## K2Be2O3 (P21/c, no. 14)
r²SCAN results
computed smallest direct band-gap energy Eg,dir: 4.32 eV

## CsThAgPo3 (Cmcm, no. 63)
HSE results
computed smallest direct band-gap energy Eg,dir: 1.61 eV
computed band gap with SOC: 0.91 eV